With PET-MAD-S 1.6 (machine-learned potential), we obtain for ScZn2Ge in P4/mmm a cell volume V (Z = 1) of 65.70 Å³ and a volume per atom of 16.43 Å³.
With SOGGA, we obtain for WTiPd4 in P4/mmm a cell volume V of 87.62 Å³ and a number of formula units Z of 1.